When non-crystalline In$_2$O$_3$-Ga$_2$O$_3$ (molar ratio 61:39) is calculated with r2SCAN+rVV10 (remark: a learned potential made the glass), the k$_{min}$(300 K) in the Cahill-Pohl model is 0.95 W/m-K, the Cahill-Pohl lower limit to the thermal conductivity at high T is 1.1 W/m-K, the longitudinal sound velocity v$_l$ is 5.25 km/s and the v$_T$ is 2.64 km/s. When non-crystalline Hf$_{0.69}$Sc$_{0.31}$O$_{1.27}$N$_{0.38}$ is calculated with r2SCAN+rVV10 (remark: a learned potential made the glass), the k$_{min}$(300 K) in the Cahill-Pohl model is 0.96 W/m-K, the Cahill-Pohl lower limit to the thermal conductivity at high T is 1.1 W/m-K, the longitudinal sound velocity v$_l$ is 5.08 km/s and the v$_T$ is 2.67 km/s. We ran r2SCAN+rVV10 on non-crystalline Ge$_{24}$Te$_{14}$Se$_{62}$ (at.%) (remark: a learned potential made the glass; its conductivities tend to be high) and found that its k$_{min}$(300 K) in the Cahill-Pohl model is 0.24 W/m-K, its Cahill-Pohl lower limit to the thermal conductivity at high T is 0.24 W/m-K, its longitudinal sound velocity v$_l$ is 2.10 km/s and its v$_T$ is 1.13 km/s. We ran r2SCAN+rVV10 on non-crystalline (ZrO$_2$)$_{0.573}$(SiO$_2$)$_{0.385}$(La$_2$O$_3$)$_{0.042}$ (remark: a learned potential made the glass) and found that its k$_{min}$(300 K) in the Cahill-Pohl model is 1.0 W/m-K, its Cahill-Pohl lower limit to the thermal conductivity at high T is 1.2 W/m-K, its longitudinal sound velocity v$_l$ is 5.60 km/s and its v$_T$ is 2.98 km/s. We ran r2SCAN+rVV10 on amorphous Si56Mg32Al12 oxide (remark: a learned potential made the glass) and found that its k$_{min}$(300 K) in the Cahill-Pohl model is 1.2 W/m-K, its Cahill-Pohl lower limit to the thermal conductivity at high T is 1.4 W/m-K, its longitudinal sound velocity v$_l$ is 6.37 km/s and its v$_T$ is 3.59 km/s. When non-crystalline (HfO$_2$)$_{0.7}$(BaO)$_{0.18}$(TiO$_2$)$_{0.12}$ is calculated with r2SCAN+rVV10 (remark: a learned potential made the glass), the k$_{min}$(300 K) in the Cahill-Pohl model is 0.78 W/m-K, the Cahill-Pohl lower limit to the thermal conductivity at high T is 0.85 W/m-K, the longitudinal sound velocity v$_l$ is 4.39 km/s and the v$_T$ is 2.22 km/s. When amorphous Al58Si35Ba7 oxide is calculated with r2SCAN+rVV10 (remark: a learned potential made the glass), the k$_{min}$(300 K) in the Cahill-Pohl model is 1.1 W/m-K, the Cahill-Pohl lower limit to the thermal conductivity at high T is 1.3 W/m-K, the longitudinal sound velocity v$_l$ is 6.27 km/s and the v$_T$ is 3.50 km/s. We ran r2SCAN+rVV10 on non-crystalline (SnO$_2$)$_{0.644}$(Ga$_2$O$_3$)$_{0.13}$(GeO$_2$)$_{0.226}$ (remark: a learned potential made the glass) and found that its k$_{min}$(300 K) in the Cahill-Pohl model is 0.95 W/m-K, its Cahill-Pohl lower limit to the thermal conductivity at high T is 1.1 W/m-K, its longitudinal sound velocity v$_l$ is 5.17 km/s and its v$_T$ is 2.67 km/s. We ran r2SCAN+rVV10 on non-crystalline In$_2$O$_3$–Ga$_2$O$_3$–SnO$_2$ (60 mol% In$_2$O$_3$, 21.8 mol% Ga$_2$O$_3$, 18.2 mol% SnO$_2$) (remark: a learned potential made the glass) and found that its k$_{min}$(300 K) in the Cahill-Pohl model is 0.95 W/m-K, its Cahill-Pohl lower limit to the thermal conductivity at high T is 1.1 W/m-K, its longitudinal sound velocity v$_l$ is 5.25 km/s and its v$_T$ is 2.61 km/s. We ran r2SCAN+rVV10 on non-crystalline Sb$_{58}$Te$_{42}$ (at.%) (remark: a learned potential made the glass; its conductivities tend to be high) and found that its k$_{min}$(300 K) in the Cahill-Pohl model is 0.25 W/m-K, its Cahill-Pohl lower limit to the thermal conductivity at high T is 0.26 W/m-K, its longitudinal sound velocity v$_l$ is 2.32 km/s and its v$_T$ is 1.27 km/s. We ran r2SCAN+rVV10 on non-crystalline Hf$_{0.36}$Al$_{0.35}$Zr$_{0.29}$O$_{0.95}$N$_{0.58}$ (remark: a learned potential made the glass) and found that its k$_{min}$(300 K) in the Cahill-Pohl model is 1.1 W/m-K, its Cahill-Pohl lower limit to the thermal conductivity at high T is 1.2 W/m-K, its longitudinal sound velocity v$_l$ is 5.70 km/s and its v$_T$ is 3.01 km/s. When amorphous Al63Si32Ti5 oxide is calculated with r2SCAN+rVV10 (remark: a learned potential made the glass), the k$_{min}$(300 K) in the Cahill-Pohl model is 1.3 W/m-K, the Cahill-Pohl lower limit to the thermal conductivity at high T is 1.5 W/m-K, the longitudinal sound velocity v$_l$ is 6.89 km/s and the v$_T$ is 3.84 km/s. When amorphous Sb5S48Te47 is calculated with r2SCAN+rVV10 (remark: a learned potential made the glass; its conductivities tend to be high), the k$_{min}$(300 K) in the Cahill-Pohl model is 0.27 W/m-K, the Cahill-Pohl lower limit to the thermal conductivity at high T is 0.27 W/m-K, the longitudinal sound velocity v$_l$ is 2.32 km/s and the v$_T$ is 1.23 km/s. We ran r2SCAN+rVV10 on non-crystalline Hf$_{0.59}$Al$_{0.41}$O$_{0.74}$N$_{0.71}$ (remark: a learned potential made the glass) and found that its k$_{min}$(300 K) in the Cahill-Pohl model is 1.1 W/m-K, its Cahill-Pohl lower limit to the thermal conductivity at high T is 1.2 W/m-K, its longitudinal sound velocity v$_l$ is 5.66 km/s and its v$_T$ is 3.01 km/s. We ran r2SCAN+rVV10 on amorphous Sn71Ga16Zn13 oxide (remark: a learned potential made the glass) and found that its k$_{min}$(300 K) in the Cahill-Pohl model is 0.95 W/m-K, its Cahill-Pohl lower limit to the thermal conductivity at high T is 1.1 W/m-K, its longitudinal sound velocity v$_l$ is 5.06 km/s and its v$_T$ is 2.64 km/s. When non-crystalline Ge$_{24}$As$_{30}$Te$_{26}$Se$_{20}$ (at.%) is calculated with r2SCAN+rVV10 (remark: a learned potential made the glass; its conductivities tend to be high), the k$_{min}$(300 K) in the Cahill-Pohl model is 0.29 W/m-K, the Cahill-Pohl lower limit to the thermal conductivity at high T is 0.30 W/m-K, the longitudinal sound velocity v$_l$ is 2.45 km/s and the v$_T$ is 1.34 km/s.